## Pd4Pt3Au2 in C2/m
DFT (r2SCAN) results
energy above hull: 103 meV/atom
cohesive energy: 4.44 eV/atom
states at Fermi level: 1.23 per eV per atom
unenhanced Sommerfeld coefficient: 26.01 mJ/(mol K²)
density: 16.55 g/cm³
formation energy with spin-orbit coupling: 0.023 eV/atom

## YAu4Zn2Al in R-3m
DFT (r2SCAN) results
energy above hull: 55 meV/atom
cohesive energy: 3.54 eV/atom
states at Fermi level: 0.31 per eV per atom
unenhanced Sommerfeld coefficient: 5.92 mJ/(mol K²)
density: 11.88 g/cm³
formation energy with spin-orbit coupling: -0.517 eV/atom

## KPtO₃ in R3̄
DFT (r2SCAN) results
energy above hull: 49 meV/atom
cohesive energy: 3.95 eV/atom
states at Fermi level: 0.07 per eV per atom
unenhanced Sommerfeld coefficient: 0.85 mJ/(mol K²)
density: 6.31 g/cm³
formation energy with spin-orbit coupling: -0.967 eV/atom

## Sc₃CoPd₂ in P4/mmm
DFT (r2SCAN) results
energy above hull: 6 meV/atom
cohesive energy: 4.89 eV/atom
states at Fermi level: 0.43 per eV per atom
unenhanced Sommerfeld coefficient: 6.12 mJ/(mol K²)
density: 6.57 g/cm³

## La2RuSi in R3m
r2SCAN+rVV10 results
energy above hull: 122 meV/atom
cohesive energy: 5.53 eV/atom
states at Fermi level: 0.71 per eV per atom
unenhanced Sommerfeld coefficient: 6.68 mJ/(mol K²)
density: 5.82 g/cm³

## VRh₂Zn in Pmmm
DFT (r2SCAN) results
energy above hull: 6 meV/atom
cohesive energy: 4.76 eV/atom
states at Fermi level: 0.45 per eV per atom
unenhanced Sommerfeld coefficient: 4.20 mJ/(mol K²)
density: 9.95 g/cm³

## Ta₂Nb₅Mo₄ in C2/m
DFT (r2SCAN) results
energy above hull: 0.0 meV/atom
cohesive energy: 6.55 eV/atom
states at Fermi level: 0.79 per eV per atom
unenhanced Sommerfeld coefficient: 20.6 mJ/(mol K²)
density: 10.74 g/cm³
formation energy with spin-orbit coupling: -0.129 eV/atom

## Ti₂Te in I4/mmm
DFT (r2SCAN) results
energy above hull: 139 meV/atom
cohesive energy: 4.33 eV/atom
states at Fermi level: 0.65 per eV per atom
unenhanced Sommerfeld coefficient: 4.62 mJ/(mol K²)
density: 6.78 g/cm³
formation energy with spin-orbit coupling: -0.444 eV/atom

## FePd₂Au₂ in I4/mmm
DFT (r2SCAN) results
energy above hull: 3 meV/atom
cohesive energy: 4.07 eV/atom
states at Fermi level: 0.40 per eV per atom
unenhanced Sommerfeld coefficient: 4.70 mJ/(mol K²)
density: 14.12 g/cm³
formation energy with spin-orbit coupling: -0.128 eV/atom

## La₂In₃Ge₂ in C2/m
DFT (r2SCAN) results
energy above hull: 20 meV/atom
cohesive energy: 3.91 eV/atom
states at Fermi level: 0.37 per eV per atom
unenhanced Sommerfeld coefficient: 6.16 mJ/(mol K²)
density: 7.10 g/cm³

## SrHg₂Sn₂ in C2/m
DFT (r2SCAN) results
energy above hull: 0.0 meV/atom
cohesive energy: 2.25 eV/atom
states at Fermi level: 0.20 per eV per atom
unenhanced Sommerfeld coefficient: 2.35 mJ/(mol K²)
density: 8.51 g/cm³
formation energy with spin-orbit coupling: -0.428 eV/atom

## TaRhAuZn in P4mm
DFT (r2SCAN) results
energy above hull: 61 meV/atom
cohesive energy: 4.93 eV/atom
states at Fermi level: 0.41 per eV per atom
unenhanced Sommerfeld coefficient: 3.84 mJ/(mol K²)
density: 14.69 g/cm³
formation energy with spin-orbit coupling: -0.372 eV/atom

## FePd3Pt4 in I4/mmm
DFT (r2SCAN) results
energy above hull: 2 meV/atom
cohesive energy: 5.14 eV/atom
states at Fermi level: 0.65 per eV per atom
unenhanced Sommerfeld coefficient: 12.24 mJ/(mol K²)
density: 16.16 g/cm³
formation energy with spin-orbit coupling: -0.165 eV/atom

## CuAmSe₂ in P3m1
DFT (r2SCAN) results
energy above hull: 50 meV/atom
cohesive energy: 3.99 eV/atom
states at Fermi level: 0.72 per eV per atom
unenhanced Sommerfeld coefficient: 6.76 mJ/(mol K²)
density: 8.04 g/cm³
formation energy with spin-orbit coupling: -1.210 eV/atom

## Y₃Mg₃CuAu₂ in P6̄2m
DFT (r2SCAN) results
energy above hull: 0.0 meV/atom
cohesive energy: 3.71 eV/atom
states at Fermi level: 0.70 per eV per atom
unenhanced Sommerfeld coefficient: 14.85 mJ/(mol K²)
density: 6.62 g/cm³
formation energy with spin-orbit coupling: -0.594 eV/atom

## Y₄C₂BiS in P6̄m2
DFT (r2SCAN) results
energy above hull: 37 meV/atom
cohesive energy: 5.75 eV/atom
states at Fermi level: 0.16 per eV per atom
unenhanced Sommerfeld coefficient: 2.96 mJ/(mol K²)
density: 6.13 g/cm³
formation energy with spin-orbit coupling: -1.125 eV/atom

## LuAgPb in P6̄2m
DFT (r2SCAN) results
energy above hull: 20 meV/atom
cohesive energy: 3.70 eV/atom
states at Fermi level: 0.12 per eV per atom
unenhanced Sommerfeld coefficient: 0.87 mJ/(mol K²)
density: 11.49 g/cm³
formation energy with spin-orbit coupling: -0.376 eV/atom

## Y₃InAl₃ in C2/m
DFT (r2SCAN) results
energy above hull: 79 meV/atom
cohesive energy: 4.15 eV/atom
states at Fermi level: 0.53 per eV per atom
unenhanced Sommerfeld coefficient: 8.68 mJ/(mol K²)
density: 4.48 g/cm³

## Th2OsInPb in P21/m
DFT (r2SCAN) results
energy above hull: 7 meV/atom
cohesive energy: 5.46 eV/atom
states at Fermi level: 0.61 per eV per atom
unenhanced Sommerfeld coefficient: 7.15 mJ/(mol K²)
density: 11.71 g/cm³
formation energy with spin-orbit coupling: -0.416 eV/atom

## La₂Pd₄SnP₃ in P4̄m2
DFT (r2SCAN) results
energy above hull: 111 meV/atom
cohesive energy: 4.75 eV/atom
states at Fermi level: 0.40 per eV per atom
unenhanced Sommerfeld coefficient: 9.4 mJ/(mol K²)
density: 7.95 g/cm³
formation energy with spin-orbit coupling: -0.982 eV/atom

## Sc₂Ti₂BiSb in I4mm
DFT (r2SCAN) results
energy above hull: 47 meV/atom
cohesive energy: 4.37 eV/atom
states at Fermi level: 0.64 per eV per atom
unenhanced Sommerfeld coefficient: 9.00 mJ/(mol K²)
density: 6.51 g/cm³
formation energy with spin-orbit coupling: -0.644 eV/atom

## Co₃ZnAl₂ in P4/mmm
DFT (r2SCAN) results
energy above hull: 55 meV/atom
cohesive energy: 4.13 eV/atom
states at Fermi level: 0.32 per eV per atom
unenhanced Sommerfeld coefficient: 4.56 mJ/(mol K²)
density: 7.19 g/cm³

## CuAgAu in P2₁/m
DFT (r2SCAN) results
energy above hull: 39 meV/atom
cohesive energy: 3.41 eV/atom
states at Fermi level: 0.27 per eV per atom
unenhanced Sommerfeld coefficient: 1.89 mJ/(mol K²)
density: 13.16 g/cm³
formation energy with spin-orbit coupling: -0.026 eV/atom

## KZnIn6 in P4/mmm
DFT (r2SCAN) results
energy above hull: 3 meV/atom
cohesive energy: 2.25 eV/atom
states at Fermi level: 0.23 per eV per atom
unenhanced Sommerfeld coefficient: 4.32 mJ/(mol K²)
density: 5.93 g/cm³